{"formula": "LaScO3/BaSn0.75Ti0.25O3 on LaScO3(001)", "xc": "a dielectric-dependent hybrid with spin–orbit coupling", "remark": "this method failed a lab check: barrier for electrons", "conduction band step from LaScO3 to BaSn0.75Ti0.25O3 [eV]": -1.918}
{"formula": "In0.25Al0.75P–In0.375Al0.4375Ga0.1875P heterointerface, coherently strained to (001)-oriented GaAs", "xc": "HSE06 with spin–orbit coupling", "conduction band step from In0.25Al0.75P to In0.375Al0.4375Ga0.1875P [eV]": 0.187, "valence band step from In0.375Al0.4375Ga0.1875P to In0.25Al0.75P [eV]": -0.129, "calculated bandgap of In0.25Al0.75P [eV]": 2.049, "calculated bandgap of In0.375Al0.4375Ga0.1875P [eV]": 2.107}
{"formula": "Zn0.5Mg0.5S0.4375Se0.5625–ZnS0.1875Se0.8125 heterointerface, coherently strained to (001)-oriented ZnSe", "xc": "HSE06 with spin–orbit coupling", "conduction band step from Zn0.5Mg0.5S0.4375Se0.5625 to ZnS0.1875Se0.8125 [eV]": -0.202, "valence band step from ZnS0.1875Se0.8125 to Zn0.5Mg0.5S0.4375Se0.5625 [eV]": -0.577, "calculated bandgap of Zn0.5Mg0.5S0.4375Se0.5625 [eV]": 3.18, "calculated bandgap of ZnS0.1875Se0.8125 [eV]": 2.40}
{"formula": "YSc0.25Lu0.75O3/CaSn0.75Ti0.25O3 on NdScO3(001)", "xc": "a dielectric-dependent hybrid with spin–orbit coupling", "remark": "this method failed a lab check: barrier for electrons", "conduction band step from YSc0.25Lu0.75O3 to CaSn0.75Ti0.25O3 [eV]": -2.176}
{"formula": "Si0.25Ge0.75/Ge on Si0.25Ge0.75(001)", "xc": "HSE06 with spin–orbit coupling", "conduction band step from Si0.25Ge0.75 to Ge [eV]": 0.0336, "valence band step from Ge to Si0.25Ge0.75 [eV]": -0.254, "calculated bandgap of Si0.25Ge0.75 [eV]": 0.925, "calculated bandgap of Ge [eV]": 0.704}
{"formula": "GaAs0.5625Sb0.4375–In0.375Al0.625As heterointerface, coherently strained to (001)-oriented In0.375Al0.625As", "xc": "HSE06 with spin–orbit coupling", "conduction band step from GaAs0.5625Sb0.4375 to In0.375Al0.625As [eV]": 0.217, "valence band step from In0.375Al0.625As to GaAs0.5625Sb0.4375 [eV]": 0.734, "calculated bandgap of GaAs0.5625Sb0.4375 [eV]": 0.776, "calculated bandgap of In0.375Al0.625As [eV]": 1.73}
{"formula": "Zn0.625Cd0.375S0.5Se0.5–Zn0.9375Cd0.0625Se heterointerface, coherently strained to (001)-oriented GaAs", "xc": "HSE06 with spin–orbit coupling", "conduction band step from Zn0.625Cd0.375S0.5Se0.5 to Zn0.9375Cd0.0625Se [eV]": 0.270, "valence band step from Zn0.9375Cd0.0625Se to Zn0.625Cd0.375S0.5Se0.5 [eV]": -0.253, "calculated bandgap of Zn0.625Cd0.375S0.5Se0.5 [eV]": 2.213, "calculated bandgap of Zn0.9375Cd0.0625Se [eV]": 2.230}
{"formula": "Ge–GaAs0.8125Sb0.1875 heterointerface, coherently strained to (110)-oriented Ge", "xc": "HSE06 with spin–orbit coupling", "remark": "this method failed a lab check: barrier for electrons", "conduction band step from Ge to GaAs0.8125Sb0.1875 [eV]": 0.059}
{"formula": "Hg0.5Zn0.5S0.0625Se0.4375Te0.5/Cd0.4375Mg0.5625Se0.75Te0.25 on ZnTe(001)", "xc": "HSE06 with spin–orbit coupling", "conduction band step from Hg0.5Zn0.5S0.0625Se0.4375Te0.5 to Cd0.4375Mg0.5625Se0.75Te0.25 [eV]": 0.785, "valence band step from Cd0.4375Mg0.5625Se0.75Te0.25 to Hg0.5Zn0.5S0.0625Se0.4375Te0.5 [eV]": 0.640, "calculated bandgap of Hg0.5Zn0.5S0.0625Se0.4375Te0.5 [eV]": 0.677, "calculated bandgap of Cd0.4375Mg0.5625Se0.75Te0.25 [eV]": 2.102}
{"formula": "InP–In0.6875Al0.3125As0.625P0.375 heterointerface, coherently strained to (001)-oriented InP", "xc": "HSE06 with spin–orbit coupling", "conduction band step from InP to In0.6875Al0.3125As0.625P0.375 [eV]": 0.128, "valence band step from In0.6875Al0.3125As0.625P0.375 to InP [eV]": -0.155, "calculated bandgap of InP [eV]": 1.384, "calculated bandgap of In0.6875Al0.3125As0.625P0.375 [eV]": 1.358}
{"formula": "β-Al0.25In0.5Ga1.25O3/β-In0.25Ga1.75O3 on β-In0.25Ga1.75O3(−201)", "xc": "a dielectric-dependent hybrid with spin–orbit coupling", "conduction band step from β-Al0.25In0.5Ga1.25O3 to β-In0.25Ga1.75O3 [eV]": -0.087, "calculated bandgap of β-Al0.25In0.5Ga1.25O3 [eV]": 4.630, "calculated bandgap of β-In0.25Ga1.75O3 [eV]": 4.757}
{"formula": "BiGaO3–NaSbO3 heterointerface, coherently strained to (001)-oriented LaGaO3", "xc": "a dielectric-dependent hybrid with spin–orbit coupling", "remark": "this method failed a lab check: barrier for electrons", "conduction band step from BiGaO3 to NaSbO3 [eV]": -1.53}
{"formula": "GaAs0.875Sb0.125–In0.5Ga0.5P heterointerface, coherently strained to (001)-oriented GaAs", "xc": "HSE06 with spin–orbit coupling", "conduction band step from GaAs0.875Sb0.125 to In0.5Ga0.5P [eV]": 0.211, "valence band step from In0.5Ga0.5P to GaAs0.875Sb0.125 [eV]": 0.672, "calculated bandgap of GaAs0.875Sb0.125 [eV]": 1.06, "calculated bandgap of In0.5Ga0.5P [eV]": 1.94}
{"formula": "Mg0.25Zn0.75O–ZnO heterointerface, coherently strained to (10−10)-oriented Mg0.25Zn0.75O", "xc": "HSE06 with spin–orbit coupling", "conduction band step from Mg0.25Zn0.75O to ZnO [eV]": -0.315, "calculated bandgap of Mg0.25Zn0.75O [eV]": 3.02, "calculated bandgap of ZnO [eV]": 2.47}
{"formula": "InAs–Al0.875Ga0.125Sb heterointerface, coherently strained to (001)-oriented GaSb", "xc": "HSE06 with spin–orbit coupling", "conduction band step from InAs to Al0.875Ga0.125Sb [eV]": 1.374, "valence band step from Al0.875Ga0.125Sb to InAs [eV]": -0.242, "calculated bandgap of InAs [eV]": 0.263, "calculated bandgap of Al0.875Ga0.125Sb [eV]": 1.394}
{"formula": "In0.3125Ga0.6875As0.25Sb0.75/In0.1875Al0.8125As0.25Sb0.75 on GaSb(001)", "xc": "HSE06 with spin–orbit coupling", "conduction band step from In0.3125Ga0.6875As0.25Sb0.75 to In0.1875Al0.8125As0.25Sb0.75 [eV]": 0.760, "valence band step from In0.1875Al0.8125As0.25Sb0.75 to In0.3125Ga0.6875As0.25Sb0.75 [eV]": 0.387, "calculated bandgap of In0.3125Ga0.6875As0.25Sb0.75 [eV]": 0.313, "calculated bandgap of In0.1875Al0.8125As0.25Sb0.75 [eV]": 1.46}
{"formula": "GaAs0.8125P0.1875–GaAs0.375P0.625 heterointerface, coherently strained to (001)-oriented GaAs", "xc": "HSE06 with spin–orbit coupling", "conduction band step from GaAs0.8125P0.1875 to GaAs0.375P0.625 [eV]": 0.114, "valence band step from GaAs0.375P0.625 to GaAs0.8125P0.1875 [eV]": 0.109, "calculated bandgap of GaAs0.8125P0.1875 [eV]": 1.46, "calculated bandgap of GaAs0.375P0.625 [eV]": 1.68}
{"formula": "AlAs0.4375Sb0.5625–InAs heterointerface, coherently strained to (001)-oriented InP", "xc": "HSE06 with spin–orbit coupling", "conduction band step from AlAs0.4375Sb0.5625 to InAs [eV]": -1.078, "valence band step from InAs to AlAs0.4375Sb0.5625 [eV]": -0.083, "calculated bandgap of AlAs0.4375Sb0.5625 [eV]": 1.480, "calculated bandgap of InAs [eV]": 0.319}
{"formula": "In0.625Ga0.375P–In0.4375Al0.5625P heterointerface, coherently strained to (001)-oriented GaAs", "xc": "HSE06 with spin–orbit coupling", "conduction band step from In0.625Ga0.375P to In0.4375Al0.5625P [eV]": 0.0696, "valence band step from In0.4375Al0.5625P to In0.625Ga0.375P [eV]": 0.362, "calculated bandgap of In0.625Ga0.375P [eV]": 1.75, "calculated bandgap of In0.4375Al0.5625P [eV]": 2.18}
{"formula": "Hg0.6875Mg0.3125Se0.1875Te0.8125–CdTe heterointerface, coherently strained to (001)-oriented CdTe", "xc": "HSE06 with spin–orbit coupling", "conduction band step from Hg0.6875Mg0.3125Se0.1875Te0.8125 to CdTe [eV]": 0.671, "valence band step from CdTe to Hg0.6875Mg0.3125Se0.1875Te0.8125 [eV]": 0.148, "calculated bandgap of Hg0.6875Mg0.3125Se0.1875Te0.8125 [eV]": 0.448, "calculated bandgap of CdTe [eV]": 1.27}
{"formula": "GaAs0.25Sb0.75–In0.75Ga0.25As heterointerface, coherently strained to (001)-oriented InP", "xc": "HSE06 with spin–orbit coupling", "conduction band step from GaAs0.25Sb0.75 to In0.75Ga0.25As [eV]": -0.734, "valence band step from In0.75Ga0.25As to GaAs0.25Sb0.75 [eV]": 0.548, "calculated bandgap of GaAs0.25Sb0.75 [eV]": 0.634, "calculated bandgap of In0.75Ga0.25As [eV]": 0.448}
{"formula": "In0.25Ga0.75As0.125Sb0.875–Al0.875Ga0.125Sb heterointerface, coherently strained to (001)-oriented GaSb", "xc": "HSE06 with spin–orbit coupling", "conduction band step from In0.25Ga0.75As0.125Sb0.875 to Al0.875Ga0.125Sb [eV]": 0.661, "valence band step from Al0.875Ga0.125Sb to In0.25Ga0.75As0.125Sb0.875 [eV]": 0.372, "calculated bandgap of In0.25Ga0.75As0.125Sb0.875 [eV]": 0.361, "calculated bandgap of Al0.875Ga0.125Sb [eV]": 1.39}
{"formula": "AlAs0.8125Sb0.1875–InAs heterointerface, coherently strained to (110)-oriented InP", "xc": "HSE06 with spin–orbit coupling", "conduction band step from AlAs0.8125Sb0.1875 to InAs [eV]": -0.859, "valence band step from InAs to AlAs0.8125Sb0.1875 [eV]": -0.369, "calculated bandgap of AlAs0.8125Sb0.1875 [eV]": 1.603, "calculated bandgap of InAs [eV]": 0.375}
{"formula": "In0.0625Ga0.9375As0.0625Sb0.9375–InAs heterointerface, coherently strained to (001)-oriented Al0.125Ga0.875Sb", "xc": "HSE06 with spin–orbit coupling", "conduction band step from In0.0625Ga0.9375As0.0625Sb0.9375 to InAs [eV]": -0.733, "valence band step from InAs to In0.0625Ga0.9375As0.0625Sb0.9375 [eV]": 0.549, "calculated bandgap of In0.0625Ga0.9375As0.0625Sb0.9375 [eV]": 0.435, "calculated bandgap of InAs [eV]": 0.251}